{"compound": "I4/mmm SrO2(001)/F-43m GaAs(100) stack", "method": "r2SCAN+rVV10 with HSE06 band edges", "VBO (SrO2 − GaAs) [eV]": -2.50, "CBO (SrO2 − GaAs) [eV]": 0.90}
{"compound": "Fm-3m AgCl(110)/P4_2/mnm FeF2(110) stack", "method": "r2SCAN+rVV10 with HSE06 band edges", "VBO (AgCl − FeF2) [eV]": -0.69, "CBO (AgCl − FeF2) [eV]": -2.04}
{"compound": "Cmcm DyCl3(001)/P6_3/mmc InSe(0001) stack", "method": "r2SCAN+rVV10 with HSE06 band edges", "remark": "4f levels left out", "VBO (DyCl3 − InSe) [eV]": -2.92, "CBO (DyCl3 − InSe) [eV]": 0.744}
{"compound": "Pm-3m PbTiO3(100)/P4/nmm LaCuOSe(101) stack, coincidence cell 2", "method": "r2SCAN+rVV10 with HSE06 band edges", "VBO (PbTiO3 − LaCuOSe) [eV]": -1.90, "CBO (PbTiO3 − LaCuOSe) [eV]": -1.82}
{"compound": "Pbam PbZrO3(001)/Fddd SrN6(001) stack", "method": "r2SCAN+rVV10 with HSE06 band edges", "VBO (PbZrO3 − SrN6) [eV]": 0.782, "CBO (PbZrO3 − SrN6) [eV]": -0.598}
{"compound": "P2_12_12_1 BaSiO3(001)/Pnnm RuAs2(001) stack, coincidence cell 2", "method": "r2SCAN+rVV10 with HSE06 band edges", "VBO (BaSiO3 − RuAs2) [eV]": -3.03, "CBO (BaSiO3 − RuAs2) [eV]": 2.43}
{"compound": "P-43m Cu3NbS4(110)/Fm-3m NaCl(110) stack, coincidence cell 2", "method": "r2SCAN+rVV10 with HSE06 band edges", "VBO (Cu3NbS4 − NaCl) [eV]": 2.61, "CBO (Cu3NbS4 − NaCl) [eV]": -1.49}
{"compound": "I-42d ZnGeP2(110)/I-42d AgAlS2(110) stack", "method": "DFT-HSE06", "remark": "this method missed its lab check", "VBO (ZnGeP2 − AgAlS2) [eV]": 0.96, "CBO (ZnGeP2 − AgAlS2) [eV]": -0.36}